{"compound": "titanium(IV) carbonate", "space_group": "Pa-3, No. 205", "system": "temperature: 300", "method": "Boltzmann equation in r2SCAN", "average lattice thermal conductivity at 300 K (r2SCAN) [W/(m·K)]": 1.35, "r2SCAN BTE phonon thermal conductivity κph in the direction of poorest heat conduction at 300 K [W/(m·K)]": 1.35, "κph anisotropy ratio (max/min, 300 K, r2SCAN-BTE)": 1.00, "r2SCAN BTE mode-averaged phonon linewidth normalized by frequency at 300 K [%]": 6.66, "fractional contribution of intermode tunnelling to κph at T = 300 K from the phonon Boltzmann equation in r2SCAN [%]": 46.75}
{"compound": "CoLa3Sb", "space_group": "Pm-3m, No. 221", "method": "r2SCAN+rVV10", "σ_abs/V for a small spherical nanoparticle in water at λ = 400–700 nm [μm²/μm³]": 14, "σ_abs/V for a small spherical nanoparticle in water at λ = 700–1350 nm [μm²/μm³]": 8.0}
{"compound": "InGaN2(010) [wurtzite (10-10)] with a bismuth dioxide (100) overlayer", "method": "r2SCAN+rVV10 with HSE06 band edges", "valence-band edge of BiO2 above that of InGaN2 [eV]": -1.25, "conduction-band edge of BiO2 above that of InGaN2 [eV]": -0.54}
{"compound": "LaZn3Ge2", "space_group": "C2/m", "method": "DFT (r2SCAN)", "mean atoms-in-molecules (AIM) basin volume for La [Å3]": 23.3, "mean atoms-in-molecules (AIM) basin volume for Zn [Å3]": 15.5, "mean atoms-in-molecules (AIM) basin volume for Ge [Å3]": 22.8}
{"compound": "Sn4RuLa2", "space_group": "Amm2, No. 38", "method": "DFT (r2SCAN)", "EFG Vzz (Ru) [×10²¹ V/m²]": -3.45, "asymmetry parameter η of the Ru EFG tensor": 0.23, "magnitude of e²qQ/h at the Ru site [MHz]": 38.3, "highest zero-field quadrupole resonance frequency of the Ru nuclei [MHz]": 11.4}
{"compound": "InMgLiO3", "space_group": "Imm2, No. 44", "method": "r2SCAN+rVV10", "volume per atom [Å³ per atom]": 10.1}
{"compound": "Mg7S5Se2", "space_group": "R-3m, No. 166", "system": "(0001) biaxial strain, ε = -1.6%", "method": "DFT-PBEsol", "conduction-band effective mass [mₑ]": 0.33}
{"compound": "Ru2N", "space_group": "P63/mmc", "method": "r2SCAN+rVV10", "formation energy from the elements [eV/atom]": 0.33}
{"compound": "CoNi3", "space_group": "P63/mmc, No. 194", "system": "(0001) biaxial strain, ε = +1.2%", "method": "HISS", "computed band gap [eV]": 0.00}
{"compound": "Al2V3C", "space_group": "P4132, No. 213", "method": "DFT (r2SCAN)", "bulk modulus [GPa]": 200}
{"compound": "V2Gd2O7", "space_group": "Fd-3m, No. 227", "method": "r2SCAN+U", "TCW [K]": -16}
{"compound": "ordered Sn0.5Ge0.5Te", "space_group": "R3m, No. 160", "system": "temperature: 300, bands: hse06, carriers: electrons, doping: 19", "method": "phonons at Γ and the response to a field (r2SCAN+rVV10)", "AMSET input static dielectric constant ε0": 157.8, "effective energy of the polar optical phonons [meV]": 17}
{"compound": "Ca5(BO3)3F", "space_group": "Cm", "method": "DFT (r2SCAN)", "E(VB) − E(VB−1) [eV]": 0.16}
{"compound": "ZnSb2", "space_group": "P41212, No. 92", "system": "temperature: 300", "method": "Boltzmann equation in r2SCAN", "r2SCAN BTE lattice thermal conductivity at 300 K, averaged over x, y and z [W/(m·K)]": 6.44, "r2SCAN BTE phonon thermal conductivity κph in the direction of poorest heat conduction at 300 K [W/(m·K)]": 5.16, "κph anisotropy ratio (max/min, 300 K, r2SCAN-BTE)": 1.37, "r2SCAN BTE mode-averaged phonon linewidth normalized by frequency at 300 K [%]": 0.77, "fractional contribution of intermode tunnelling to κph at T = 300 K from the phonon Boltzmann equation in r2SCAN [%]": 1.51}
{"compound": "Pt6Mn2B", "space_group": "Fm-3m, No. 225", "method": "DFT (r2SCAN)", "single-crystal elastic constant C11 [GPa]": 293, "single-crystal elastic constant C12 [GPa]": 180, "single-crystal elastic constant C44 [GPa]": 58.6}
{"compound": "Ga2Pu", "space_group": "P6/mmm, No. 191", "system": "(11-20) biaxial strain, ε = +1.5%", "method": "PBEsol+SOC", "electronic DOS in a window of about ±0.2 eV centered on the Fermi energy [states/eV per atom]": 1.988, "maximum site-projected spin moment [μ_B]": 4.731, "maximum absolute local orbital moment [μ_B]": 2.311}
{"compound": "Pt2Pd3Co3", "space_group": "Cmmm, No. 65", "method": "DFT (r2SCAN)", "total DOS at the Fermi energy calculated with SOC [per eV per atom]": 0.63}
{"compound": "antimony monohydride", "space_group": "C2/m, No. 12", "method": "r2SCAN shifted to the HSE06 gap+SOC", "computed onset energy in excess of the band gap Eg [eV]": 0.54, "lowest photon energy with direct absorption coefficient α_dir ≥ 10 μm⁻¹ [eV]": 2.31, "α_dir(589 nm) [per μm]": 1.6, "theoretical maximum power conversion efficiency of a 0.5 μm thick solar cell from direct absorption [%]": 14.4}
{"compound": "non-crystalline aluminum-oxygen (40 at.% Al and 60 at.% O)", "system": "titanium at the aluminum position", "method": "hybrid DFT (HSE06)", "remark": "this method failed its lab check; a learned potential made the glass", "σ[ε(+1/0)] over sites, level referenced to the VBM [eV]": 0.35, "σ[ε(0/-1)] over sites, level referenced to the VBM [eV]": 0.29}
{"compound": "ZnHfCl6", "space_group": "P-31c", "method": "r2SCAN+rVV10", "conduction-band effective mass [mₑ]": 2.60}
{"compound": "Ag3PdCa3", "space_group": "C2/m, No. 12", "method": "DFT (r2SCAN)", "EFG Vzz (Pd) [×10²¹ V/m²]": -5.64, "asymmetry parameter η of the Pd EFG tensor": 0.56, "magnitude of e²qQ/h at the Pd site [MHz]": 89.9, "highest zero-field quadrupole resonance frequency of the Pd nuclei [MHz]": 25.6}
{"compound": "Zr2Ti2C3", "space_group": "C2/m", "system": "(001) surface, 10.5 Å film", "method": "HSEsol", "vacuum work function [eV]": 3.40}
{"compound": "Ga3PdLa2", "space_group": "Fmmm, No. 69", "method": "DFT (r2SCAN)", "imaginary dielectric function ε2 (interband only) at 3 eV": 9.1, "imaginary dielectric function ε2 (interband only) at 5 eV": 8.8}
{"compound": "C9H16Cl2NO8Pr", "space_group": "P-1, No. 2", "method": "hybrid DFT (HSE06)", "remark": "4f levels left out", "computed band gap [eV]": 4.38}